Calculations on Al₃Cr (I4/mmm, No. 139) with r²SCAN yield a total spin moment of 0.00 μB per formula unit.
Calculations on CrN₂Nb (P3m1, No. 156) with r²SCAN (remark: another spin order may be lower) yield a total spin moment of 1.50 μB per formula unit.
Calculations on As₆Re₃Sn (R3̄m, No. 166) with r2SCAN+rVV10 yield a total spin moment of 0.00 μB per formula unit.
With r2SCAN+U, we obtain for CrHO₄Ti (Pmc2₁, No. 26) a total spin moment of 0.00 μB per formula unit.
With r²SCAN, we obtain for LiS₄Se₄Sn₄ (F4̄3m, No. 216) a total spin moment of 0.00 μB per formula unit.
Calculations on Mn11As4Te5 (Cmme) with r2SCAN+rVV10 yield a total spin moment of 0.00 μB per formula unit.
With r²SCAN, we obtain for KO₆PaSrZr (P2₁, No. 4) a total spin moment of 0.00 μB per formula unit.
With r2SCAN+rVV10, we obtain for Hf₇S₂Se₁₂ (P3̄, No. 147) a total spin moment of 0.00 μB per formula unit.
With r²SCAN, we obtain for Ti5C3O2 (C2/m) a total spin moment of 0.00 μB per formula unit.
Calculations on Al₂Ge₂O₇ (C2/m, No. 12) with HSE06 yield a total spin moment of 0.00 μB per formula unit.
With r²SCAN, we obtain for NiNpOsU (F4̄3m, No. 216) a total spin moment of 0.00 μB per formula unit.
Calculations on Cu₃Sn (P6₃/mmc, No. 194) with r²SCAN yield a total spin moment of 0.00 μB per formula unit.
With r²SCAN, we obtain for Ga₃LaPd₂ (P6/mmm, No. 191) a total spin moment of 0.00 μB per formula unit.
With r²SCAN, we obtain for BaH₃Na (R3̄c, No. 167) a total spin moment of 0.00 μB per formula unit.
With HSE06, we obtain for Ag₂GeIn₂Se₆ (Cc, No. 9) a total spin moment of 0.00 μB per formula unit.
Calculations on AgIr (P4/mmm, No. 123) with vdW-DF-cx yield a total spin moment of 0.2 μB per formula unit.